With r²SCAN+rVV10, we obtain for Ba6BiP2Br3 in C2/m a Ba 5p electron count per atom (filled states) of 6.0, a mean energy of the filled barium 5p states measured from the valence band edge of -13.53 eV, a Bi 6s electron count per atom (filled states) of 1.8, a mean energy of the filled bismuth 6s states measured from the valence band edge of -9.20 eV, a Bi 6p electron count per atom (filled states) of 5.0 and a mean energy of the filled bismuth 6p states measured from the valence band edge of -0.71 eV.
With r²SCAN+rVV10, we obtain for La5GeBi2 in Pnma a Ge 4p electron count per atom (filled states) of 2.9, a germanium 4p band centre (filled states only, Fermi level at zero) of -1.79 eV, a Bi 6s electron count per atom (filled states) of 1.6, a bismuth 6s band centre (filled states only, Fermi level at zero) of -10.91 eV, a Bi 6p electron count per atom (filled states) of 3.6 and a bismuth 6p band centre (filled states only, Fermi level at zero) of -2.50 eV.
With r²SCAN+rVV10, we obtain for Cs2Ag2PbBr6 in C2/m a Pb 6p electron count per atom (filled states) of 1.4, a Br 4p electron count per atom (filled states) of 5.6 and a mean energy of the filled bromine 4p states measured from the valence band edge of -2.03 eV.
With r²SCAN, we obtain for LaYRh in P21/c a Rh 4d electron count per atom (filled states) of 8.4 and a rhodium 4d band centre (filled states only, Fermi level at zero) of -2.90 eV.
Calculations on LiNd6O4(BO3)3F2 in C2/c with r²SCAN yield a Nd 5d electron count per atom (filled states) of 1.2, a mean energy of the filled neodymium 5d states measured from the valence band edge of -2.31 eV, a B 2p electron count per atom (filled states) of 1.0, a mean energy of the filled boron 2p states measured from the valence band edge of -4.01 eV, an O 2p electron count per atom (filled states) of 4.9 and a mean energy of the filled oxygen 2p states measured from the valence band edge of -1.84 eV.
With r²SCAN, we obtain for BaCu2S2 in I4/mmm a Ba 5p electron count per atom (filled states) of 6.0, a mean energy of the filled barium 5p states measured from the valence band edge of -13.62 eV, a Cu 3d electron count per atom (filled states) of 9.8, a mean energy of the filled copper 3d states measured from the valence band edge of -2.08 eV, a S 3p electron count per atom (filled states) of 5.2 and a mean energy of the filled sulfur 3p states measured from the valence band edge of -3.87 eV.
Calculations on CaIn2Bi2 in Cmcm with r²SCAN+rVV10 yield an In 5s electron count per atom (filled states) of 1.4, an indium 5s band centre (filled states only, Fermi level at zero) of -4.53 eV, an In 5p electron count per atom (filled states) of 1.7, a Bi 6s electron count per atom (filled states) of 1.8, a bismuth 6s band centre (filled states only, Fermi level at zero) of -10.77 eV and a Bi 6p electron count per atom (filled states) of 3.6.
Calculations on Ba2Sn8Sb in P-1 with r²SCAN yield a Sb 5s electron count per atom (filled states) of 1.8, an antimony 5s band centre (filled states only, Fermi level at zero) of -9.10 eV, a Sb 5p electron count per atom (filled states) of 3.4 and an antimony 5p band centre (filled states only, Fermi level at zero) of -2.75 eV.
Calculations on C10H7BrClNO in P-1 with r²SCAN+rVV10 yield a C 2p electron count per atom (filled states) of 2.7, a mean energy of the filled carbon 2p states measured from the valence band edge of -5.24 eV, a H 1s electron count per atom (filled states) of 0.7, a mean energy of the filled hydrogen 1s states measured from the valence band edge of -6.14 eV, an O 2p electron count per atom (filled states) of 4.3 and a mean energy of the filled oxygen 2p states measured from the valence band edge of -6.09 eV.
With r²SCAN+rVV10, we obtain for K3Y2PuS6 in C2/m a S 3p electron count per atom (filled states) of 4.9 and a mean energy of the filled sulfur 3p states measured from the valence band edge of -2.78 eV.
Calculations on C16H40Br6Mg4O5 in I-4 with r²SCAN+rVV10 yield a Br 4p electron count per atom (filled states) of 5.7 and a mean energy of the filled bromine 4p states measured from the valence band edge of -0.90 eV.
Calculations on ScHfV2O6 in P1 with r²SCAN+U yield an O 2p electron count per atom (filled states) of 5.0 and a mean energy of the filled oxygen 2p states measured from the valence band edge of -4.96 eV.
With r²SCAN, we obtain for Pt13B2 in P-1 a Pt 5d electron count per atom (filled states) of 8.9, a platinum 5d band centre (filled states only, Fermi level at zero) of -3.40 eV, a B 2p electron count per atom (filled states) of 2.4 and a boron 2p band centre (filled states only, Fermi level at zero) of -5.83 eV.
With r²SCAN+rVV10, we obtain for C14H16N2O6Zn in P-1 a N 2p electron count per atom (filled states) of 3.5, a mean energy of the filled nitrogen 2p states measured from the valence band edge of -4.32 eV, a H 1s electron count per atom (filled states) of 0.6, a mean energy of the filled hydrogen 1s states measured from the valence band edge of -5.75 eV, a Zn 3d electron count per atom (filled states) of 10 and a mean energy of the filled zinc 3d states measured from the valence band edge of -3.69 eV.
Calculations on HgGaAlTe4 in I-4 with r²SCAN+rVV10 yield a Hg 5d electron count per atom (filled states) of 10, a mean energy of the filled mercury 5d states measured from the valence band edge of -6.76 eV, a Ga 4s electron count per atom (filled states) of 1.2, a mean energy of the filled gallium 4s states measured from the valence band edge of -6.90 eV, a Ga 4p electron count per atom (filled states) of 1.9 and an Al 3p electron count per atom (filled states) of 1.9.
With r²SCAN, we obtain for Rh4Cu2B3 in Amm2 a Rh 4d electron count per atom (filled states) of 8.2, a rhodium 4d band centre (filled states only, Fermi level at zero) of -3.38 eV, a Cu 3d electron count per atom (filled states) of 9.8, a copper 3d band centre (filled states only, Fermi level at zero) of -2.65 eV, a B 2p electron count per atom (filled states) of 2.3 and a boron 2p band centre (filled states only, Fermi level at zero) of -4.65 eV.
Calculations on Rb3MgCl5 in I4/mcm with r²SCAN+rVV10 yield a Rb 4p electron count per atom (filled states) of 6.0, a mean energy of the filled rubidium 4p states measured from the valence band edge of -8.84 eV, a Cl 3p electron count per atom (filled states) of 5.8 and a mean energy of the filled chlorine 3p states measured from the valence band edge of -1.45 eV.
Calculations on FeGeO in Amm2 with r²SCAN yield a Fe 3d electron count per atom (filled states) of 6.3, an iron 3d band centre (filled states only, Fermi level at zero) of -4.16 eV, a Ge 4s electron count per atom (filled states) of 1.6, a germanium 4s band centre (filled states only, Fermi level at zero) of -8.12 eV, a Ge 4p electron count per atom (filled states) of 2.4 and a germanium 4p band centre (filled states only, Fermi level at zero) of -4.15 eV.
With r²SCAN, we obtain for Ba2HgF8 in Immm a Ba 5p electron count per atom (filled states) of 5.9, a barium 5p band centre (filled states only, Fermi level at zero) of -9.04 eV, a Hg 5d electron count per atom (filled states) of 9.3, a mercury 5d band centre (filled states only, Fermi level at zero) of -6.08 eV, a F 2p electron count per atom (filled states) of 5.7 and a fluorine 2p band centre (filled states only, Fermi level at zero) of -2.18 eV.
Calculations on PaVSiO6 in P312 with r²SCAN yield a Si 3p electron count per atom (filled states) of 0.8, a mean energy of the filled silicon 3p states measured from the valence band edge of -7.07 eV, an O 2p electron count per atom (filled states) of 4.8 and a mean energy of the filled oxygen 2p states measured from the valence band edge of -4.83 eV.
With r²SCAN, we obtain for K2LaNb6Cl18 in R-3 a K 3p electron count per atom (filled states) of 6.0, a mean energy of the filled potassium 3p states measured from the valence band edge of -15.20 eV, a La 5d electron count per atom (filled states) of 1.5, a La 4f electron count per atom (filled states) of 0.2, a mean energy of the filled lanthanum 4f states measured from the valence band edge of -4.23 eV and a Nb 4d electron count per atom (filled states) of 3.7.
With r²SCAN, we obtain for Y4CoGa in C2/c an Y 4d electron count per atom (filled states) of 2.0, an yttrium 4d band centre (filled states only, Fermi level at zero) of -1.43 eV, a Co 3d electron count per atom (filled states) of 7.9, a cobalt 3d band centre (filled states only, Fermi level at zero) of -1.94 eV, a Ga 4s electron count per atom (filled states) of 1.2 and a gallium 4s band centre (filled states only, Fermi level at zero) of -6.17 eV.
With r²SCAN, we obtain for BaCa2Ga in Cmcm a Ba 5p electron count per atom (filled states) of 6.0, a barium 5p band centre (filled states only, Fermi level at zero) of -14.36 eV, a Ga 4s electron count per atom (filled states) of 1.7, a gallium 4s band centre (filled states only, Fermi level at zero) of -5.56 eV, a Ga 4p electron count per atom (filled states) of 3.8 and a gallium 4p band centre (filled states only, Fermi level at zero) of -0.84 eV.
Calculations on C7H17Br2MnNO4 in P21 with r²SCAN+rVV10 yield a C 2p electron count per atom (filled states) of 2.7, a mean energy of the filled carbon 2p states measured from the valence band edge of -6.11 eV, an O 2p electron count per atom (filled states) of 4.6, a mean energy of the filled oxygen 2p states measured from the valence band edge of -5.10 eV, a Br 4p electron count per atom (filled states) of 5.7 and a mean energy of the filled bromine 4p states measured from the valence band edge of -1.89 eV.
Calculations on LaY2Al in Amm2 with r²SCAN yield an Al 3p electron count per atom (filled states) of 2.3 and an aluminum 3p band centre (filled states only, Fermi level at zero) of -1.61 eV.
With r²SCAN+U, we obtain for Ca2YMoO6 in C2/m an Y 4d electron count per atom (filled states) of 1.3, a mean energy of the filled yttrium 4d states measured from the valence band edge of -3.94 eV, a Mo 4d electron count per atom (filled states) of 3.5, a mean energy of the filled molybdenum 4d states measured from the valence band edge of -4.80 eV, an O 2p electron count per atom (filled states) of 5.1 and a mean energy of the filled oxygen 2p states measured from the valence band edge of -3.35 eV.
With r²SCAN, we obtain for Ti2InN MAX phase a N 2p electron count per atom (filled states) of 4.1 and a nitrogen 2p band centre (filled states only, Fermi level at zero) of -5.67 eV.
With r²SCAN, we obtain for Ta5Ru6Ga in Immm a Ga 4p electron count per atom (filled states) of 2.4 and a gallium 4p band centre (filled states only, Fermi level at zero) of -4.30 eV.
Calculations on Tl2ZrI4Cl2 in C2/m with r²SCAN+rVV10 yield a Cl 3p electron count per atom (filled states) of 5.4 and a mean energy of the filled chlorine 3p states measured from the valence band edge of -2.65 eV.
With r²SCAN+rVV10, we obtain for Sr2LaPaAs4 in P2/m a La 5d electron count per atom (filled states) of 1.9, a La 4f electron count per atom (filled states) of 0.2, a mean energy of the filled lanthanum 4f states measured from the valence band edge of -1.02 eV, a Pa 6d electron count per atom (filled states) of 2.9, a Pa 5f electron count per atom (filled states) of 1.6 and a mean energy of the filled protactinium 5f states measured from the valence band edge of -1.00 eV.
With r²SCAN+rVV10, we obtain for C14H15NO2S in P-1 a N 2p electron count per atom (filled states) of 4.0, a mean energy of the filled nitrogen 2p states measured from the valence band edge of -4.65 eV, a S 3p electron count per atom (filled states) of 1.5 and a mean energy of the filled sulfur 3p states measured from the valence band edge of -7.06 eV.
With r²SCAN, we obtain for Sc2O2Se in P-3m1 a Sc 3d electron count per atom (filled states) of 1.3, a mean energy of the filled scandium 3d states measured from the valence band edge of -4.15 eV, an O 2p electron count per atom (filled states) of 5.0, a mean energy of the filled oxygen 2p states measured from the valence band edge of -4.53 eV, a Se 4p electron count per atom (filled states) of 4.8 and a mean energy of the filled selenium 4p states measured from the valence band edge of -2.55 eV.